{"compound": "film of orthorhombic LaYO₃(100) on cubic Ag(110)", "method": "r²SCAN+rVV10", "remark": "an idealized interface; this method failed its lab check", "reciprocal of the frozen-ion interface capacitance per unit area [m²/F]": 1.4, "clamped-ion EOT penalty [Å]": 0.5}